Within r²SCAN+U, the (01-1) surface of SrCaNi(PO4)2 (P-1) (ending in 2 O over O) is found to have an outward shift δz of outer O atoms with respect to mid-slab of -0.09 angstrom.